crystal, space group, method, remark, result
orthorhombic CrF4 (chromium(IV) fluoride), Fdd2, r²SCAN+rVV10, -, unit cell volume (Z = 8) 500.8 Å³
trigonal WMo3S5Se3, P3m1, GFN1-xTB (tight binding), doubtful: it relaxed to a cell whose proportions differ from the given one's by over 8%, unit cell volume (12 atoms) 218.8 Å³; volume per atom 18.23 Å³
hexagonal Bi2ZnHf6, P-62m, r²SCAN, -, unit cell volume 196.6 Å³; number of formula units Z 1
Sr2BiSbO6, R-3, HSE, -, "unit cell volume (hexagonal axes, Z = 3) 442.0 Å³"